DFT results

Au(001)/ζ-Fe2N-structured V2C(111) by r2SCAN+rVV10 -> work of separation 3.08 J/m², work of adhesion (at most twice the metal's surface energy) 2.79 J/m², contact angle 0 degrees, spacing 1.24 Å
Na2Er2B2SeO10 (P2_1/c), (010) surface plane by r²SCAN -> surface energy 0.88 J/m²
ordered Mn2Ga0.5Al0.5 (Cmmm), (001) in-plane biaxial strain of -2.4% by r²SCAN (remark: without LO-TO splitting) -> highest zone-center phonon frequency 401 cm⁻¹
TiAl3 (I4/mmm), T/K = 300 by r²SCAN -> cubic forces at classical thermal displacements percent of harmonic 13, four phonon percent of heat carrying phonons scattering 15
C12H12Cu3N8 (P-1) by HSE06 -> computed least direct gap 3.14 eV
PtZnGe (F-43m) by r²SCAN -> wavelength (dip in reflectance) 420 nm, reflectance (dip in reflectance) 29 %
Ni5Zn8 (I-43m), (110) surface, no spin by r²SCAN -> work function 4.74 eV
CeScS3 (Cmcm) by r²SCAN -> states at the Fermi level 0.093 per eV per atom
MoPd (Pmma) by MACE-MPA-0 (machine-learned potential) -> lowest optical phonon at the zone centre (negative if imaginary) 71.73 cm⁻¹
periclase (MgO), Na_Mg-H_i complex by HSE06 -> metastable transition level above valence band (0/-1) 6.20 eV, metastable transition level below conduction band (0/-1) 0.34 eV, metastable transition level above valence band (-1/-2) 4.60 eV, metastable transition level below conduction band (-1/-2) 1.94 eV
In5GaAsP3Sb2 (P1) by MACE-MPA-0+D3(BJ) (machine-learned potential) -> longitudinal speed of sound in a polycrystal 4.129 km/s, transverse speed of sound in a polycrystal 2.055 km/s, elastic Debye temperature 225.9 K
Ti4TaPt5 (P4/mmm) by r²SCAN (remark: metallic, and in good metals electrons carry most of the heat) -> bulk over shear modulus 2.11, longitudinal sound speed 5.00 km/s, transverse sound speed 2.70 km/s, mean sound speed 3.01 km/s, Debye temperature 359 K, minimum lattice thermal conductivity 0.93 W/(m K)
Sc3CuZn3Si2 (P-62m) by PBEsol -> lowest optical phonon at the zone centre (negative if imaginary) 133.9 cm⁻¹, resistivity from phonons at 300 K (in the basal plane) 29.10 μΩ cm, resistivity from phonons at 300 K (along c) 18.91 μΩ cm, electron-phonon coupling constant λ 0.153, electrons' mean free path at 300 K 12.16 nm
CsNa2VSe4 (I-42m) by r2SCAN+rVV10 shifted to the HSE06 gap -> computed onset above band gap 0.02 eV, onset of direct absorption at 10 per μm 2.33 eV, direct absorption at 589 nm 4.0 per μm, efficiency of an ideal solar cell 0.5 μm thick by direct absorption 22.9 %
K2NiH4 (I4/mmm) by DD-PBE0 -> computed band gap 4.72 eV
Zr2Al4C5 (R-3m) by HSE06 -> computed band gap 0.00 eV
UHf3C4 (R-3m) by r²SCAN -> net magnetic moment 0.00 μB per atom
L12 PtNi3, +3% strain along the [110] axis, no transverse cell relaxation by PBEsol -> computed band gap 0.00 eV
BaBe2Cl6 (C2/c) by r2SCAN+rVV10 -> electron density of states mass 3.0 m_e, effective density of conduction states at 300 K 1.3e+20 per cm³, distance to the next conduction band 0.17 eV, hole mass 3.0 m_e, hole density of states mass 4.1 m_e, effective density of valence states at 300 K 2.1e+20 per cm³
Ca2Cu3Zn4Al (P-4m2) by r²SCAN -> width of hyperbolic range 0.00 eV, mean interband ε2 from 800 to 2500 nm 41
Sr2ZnCoO2S2 (P3m1) by r²SCAN -> gap slope with pressure -20.5 meV/GPa, computed gap slope with log volume 1.44 eV, computed least direct gap slope with log volume 1.36 eV, log moment slope with log volume 0.17, hydrostatic bulk modulus 70.0 GPa
Y8SiTe4Se3 (R-3m) by r2SCAN+rVV10 -> states at the Fermi level per eV per atom of its element (Y 4d) 0.66, states at the Fermi level per eV per atom of its element (Si 3p) 0.082, states at the Fermi level per eV per atom of its element (Te 5s) 0.005, states at the Fermi level per eV per atom of its element (Te 5p) 0.084, states at the Fermi level per eV per atom of its element (Se 4p) 0.049
CuCNSe (P6_3mc) by PBEsol -> lowest optical phonon at the zone centre (negative if imaginary) 23.98 cm⁻¹, mean electronic relative permittivity 5.003, onset of strong absorption (10 per μm) 3.065 eV, reflectance at 589 nm 21.11 %, refractive index at 589 nm 2.697, extinction coefficient at 589 nm 0.080
Ag2NbO3 (Pma2) by r²SCAN -> formation energy -1.70 eV per atom
InSiPo (R-3m) by r2SCAN+rVV10 -> energy above hull 132 meV/atom, cohesive energy 3.37 eV/atom, density 6.27 g/cm³, formation energy with spin-orbit coupling -0.014 eV/atom
BaPu(PO4)2 (C2/m) by r2SCAN+U -> electrons per atom (filled shells, Ba 5p) 6.0, band centre from the valence band top (filled shells, Ba 5p) -10.31 eV, electrons per atom (filled shells, Pu 6d) 1.3, band centre from the valence band top (filled shells, Pu 6d) -4.10 eV, electrons per atom (filled shells, Pu 5f) 4.7, band centre from the valence band top (filled shells, Pu 5f) -1.46 eV
TiCuSb (I4/mmm) by r²SCAN -> plasma frequency 3.42 eV, rms Fermi velocity 3.93 ×10⁵ m/s, resistivity times mean free path 17.3 ×10⁻¹⁶ Ω m², lowest plasma frequency 2.37 eV, highest plasma frequency 3.84 eV, resistivity times mean free path along best axis 14.3 ×10⁻¹⁶ Ω m²
kesterite Cu2BeSnSe4, point defect Cu_Be, growth conditions most conducive to defect formation by r2SCAN with HSE06 band edges (remark: further charges may be stable) -> formation energy with Fermi level in mid gap 0.21 eV
distorted-rutile NbO2 (I4_1/a) by PBEsol -> elastic constant C33 393 GPa, elastic constant C44 84.5 GPa, elastic constant C66 51.0 GPa [lab value: C33 = 388 GPa (low-temperature phase (distorted rutile), at low temperature), C44 = 94 GPa (low-temperature phase (distorted rutile), at low temperature), C66 = 57 GPa (single crystal, 293 K)]
Fe3Ni5 (Cmmm) by r²SCAN -> nearest neighbours (Fe–Ni) 2.48 Å
NaY(PO4)F (C2/m), point defect Mg_Na by r2SCAN with HSE06 band edges -> unpaired electrons (charge +1) 0.00, unpaired electrons (charge 0) 1, unpaired electrons (charge -1) 0.00
HfNbAu6 (C2/m) by r²SCAN -> unscreened plasma energy of free electrons 4.11 eV, least unscreened plasma energy over polarisations 3.94 eV, lowest plasmon 11.76 eV, sunlight absorbed by an opaque piece 44 %, daylight through a 10 nm film 28 %, width of hyperbolic range 0.00 eV